DFT results

At the r2SCAN meta-GGA level, trigonal Y<sub>3</sub>SbP<sub>2</sub> (P-3m1) shows a ratio of absorption cross-section to particle volume for a small sphere suspended in water at wavelengths of 400 to 700 nm of 13 μm²/μm³ and a ratio of absorption cross-section to particle volume for a small sphere suspended in water at wavelengths of 700 to 1350 nm of 5.3 μm²/μm³. At the r2SCAN meta-GGA level, Sc3AgN (I4/mcm) shows a ratio of absorption cross-section to particle volume for a small sphere suspended in water at wavelengths of 400 to 700 nm of 16 μm²/μm³ and a ratio of absorption cross-section to particle volume for a small sphere suspended in water at wavelengths of 700 to 1350 nm of 7.3 μm²/μm³.